Simulation summary

| crystal | symmetry | system | functional | result |
|---|---|---|---|---|
| LaIrIn5 | P4/mmm | - | r²SCAN | energy above hull 0.0 meV/atom; cohesive energy 3.83 eV/atom; states at Fermi level 0.33 per eV per atom; unenhanced Sommerfeld coefficient 5.39 mJ/(mol K²); density 8.87 g/cm³; formation energy with spin-orbit coupling -0.532 eV/atom |
| CrYO$_4$ | No. 141 | - | r²SCAN | energy above hull 0.0 meV/atom; cohesive energy 6.00 eV/atom; states at Fermi level 0.52 per eV per atom; unenhanced Sommerfeld coefficient 7.44 mJ/(mol K²); density 4.31 g/cm³ |
| ScCuOS | No. 166 | - | r²SCAN | isochoric heat capacity (50 K) 17.2 J/(mol K); isochoric heat capacity (100 K) 43.2 J/(mol K); isochoric heat capacity (200 K) 74.0 J/(mol K); isochoric heat capacity (298 K) 86.0 J/(mol K); isochoric heat capacity (600 K) 96.0 J/(mol K); isochoric heat capacity (1000 K) 98.4 J/(mol K) |
| Hf$_2$ScN$_2$ | No. 71 | - | r²SCAN | energy above hull 128 meV/atom; cohesive energy 6.86 eV/atom; states at Fermi level 0.46 per eV per atom; unenhanced Sommerfeld coefficient 5.40 mJ/(mol K²); density 10.17 g/cm³; formation energy with spin-orbit coupling -1.590 eV/atom |
| Ir$_4$Sr$_{11}$O$_{24}$ | No. 88 | - | r²SCAN | isochoric heat capacity (50 K) 187 J/(mol K); isochoric heat capacity (100 K) 406 J/(mol K); isochoric heat capacity (200 K) 667 J/(mol K); isochoric heat capacity (298 K) 796 J/(mol K); isochoric heat capacity (600 K) 920 J/(mol K); isochoric heat capacity (1000 K) 952 J/(mol K) |
| CaNi2P4 | I4/mmm | - | r²SCAN | energy above hull 40 meV/atom; cohesive energy 4.25 eV/atom; states at Fermi level 0.25 per eV per atom; unenhanced Sommerfeld coefficient 4.13 mJ/(mol K²); density 4.09 g/cm³ |
| GdKTe$_4$ | No. 125 | - | r2SCAN+rVV10 | isochoric heat capacity (50 K) 82.8 J/(mol K); isochoric heat capacity (100 K) 125.4 J/(mol K); isochoric heat capacity (200 K) 142.8 J/(mol K); isochoric heat capacity (298 K) 146.4 J/(mol K); isochoric heat capacity (600 K) 148.8 J/(mol K); isochoric heat capacity (1000 K) 149.4 J/(mol K) |
| Ti$_5$Ge$_2$Si$_2$ | No. 64 | - | r²SCAN | energy above hull 25 meV/atom; cohesive energy 5.26 eV/atom; states at Fermi level 0.67 per eV per atom; unenhanced Sommerfeld coefficient 14.13 mJ/(mol K²); density 5.13 g/cm³ |
| AlSi2As | P3m1 | - | r2SCAN, quasi-harmonic to first order, at constant pressure, with the electrons' part, if any | heat capacity at constant pressure at 300 K by r2SCAN 84.4 J/(mol K) |
| CuSnOS | P4/nmm | on the lattice of CuGeOS | PBEsol+DMFT | electronic heat capacity coefficient γ 5.140 mJ/(mol K²) |
| LaRuPbSi | P21/m | -1% uniaxial strain along [010] | PBEsol+DMFT | electronic heat capacity coefficient γ 4.216 mJ/(mol K²) |
| Zr8Co2Pt | C2/m | - | r²SCAN | energy above hull 86 meV/atom; cohesive energy 5.77 eV/atom; states at Fermi level 0.80 per eV per atom; unenhanced Sommerfeld coefficient 20.8 mJ/(mol K²); density 7.85 g/cm³; formation energy with spin-orbit coupling -0.259 eV/atom |